DFT results

[HSE06] W3Se6S4 (space group C2): calculated direct gap E_g^dir = 2.14 eV
[r²SCAN] Cd3SSe2 (space group P31m): min. optical phonon freq. at Γ (imag. as negative) = 36.37 1/cm, average κ_L at 300 K = 7.032 W m⁻¹ K⁻¹, 300 K lattice thermal conductivity (LTC) transverse to the c axis = 7.023 W m⁻¹ K⁻¹, phonon thermal conductivity along the c-axis at 300 K = 7.049 W m⁻¹ K⁻¹, Tr(κ_L)/3 at 300 K with zero isotopic mass variance = 7.188 W m⁻¹ K⁻¹
[r²SCAN] Ta2Ir2InSb (space group I-42d, No. 122): average volume per atom = 19.8 A^3/atom
[r²SCAN] Y2AgGe3 (space group Fmmm, No. 69): zz component of the Ag electric-field-gradient tensor in its principal axis system = 2.60 ×10²¹ V/m², silver electric field gradient (EFG) asymmetry parameter = 0.04